formula, space group, case, method, remark, result
monoclinic K2Mn(SO4)F3, "P21/c, no. 14", -, r2SCAN+U, -, mean electron effective mass 28.00 electron masses
V2Au, C2/m, -, r2SCAN, -, net magnetic moment 0.0 μB per atom
hexagonal FeWN2, "P63/mmc, no. 194", -, r2SCAN, -, density 11.35 g/cm³; energy above competing phases 78 meV/atom; cohesive energy 5.88 eV/atom; states at Fermi level 0.22 per eV per atom
Li6UO6, R-3m, -, PBEsol, -, theoretical widest gap near the Fermi level 2.209 eV; theoretical gap between filled and empty levels 2.209 eV
cubic MgNi4Sn, "F-43m, no. 216", -, r2SCAN, -, bulk modulus 153 GPa
monoclinic CsLiYI5, "C2/c, no. 15", -, r2SCAN+rVV10, -, quadrupole coupling size (Li) 0.027 MHz; highest NQR line (Li) 0.014 MHz; field gradient Vzz (Y) 1.71 ×10²¹ V/m²; field gradient's asymmetry (Y) 0.80
rhombohedral Zr3C(10-11) slab, "R-3m, no. 166", a half-occupied layer of Zr termination above Zr and C, r2SCAN, -, work function 3.4 eV
tetragonal Na5WSbSe2S6, "I-4, no. 82", -, r2SCAN, -, volume 26 Å³ per atom
cubic TiTcRhGe, "F-43m, no. 216", -, r2SCAN, -, energy above hull 0.0 meV/atom; cohesive energy 5.79 eV/atom; density 9.51 g/cm³
tetragonal Mg5RhPd4, "P4/mmm, no. 123", -, r2SCAN, -, plasma frequency 5.34 eV; rms Fermi velocity 8.04 ×10⁵ m/s; resistivity times mean free path 15.0 ×10⁻¹⁶ Ω m²; lowest plasma frequency 4.94 eV; highest plasma frequency 5.54 eV; resistivity times mean free path along best axis 13.2 ×10⁻¹⁶ Ω m²
monoclinic K2I4O11, "C2/c, no. 15", -, HSE06, -, theoretical least direct gap 5.30 eV; density 3.46 g/cm³
tetragonal LaNbO4, "I41/a, no. 88", Eu incorporated on the La sublattice, r2SCAN with HSE06 band edges, further charges may be stable, transition level above valence band (0/-1) 3.56 eV; transition level below conduction band (0/-1) 2.21 eV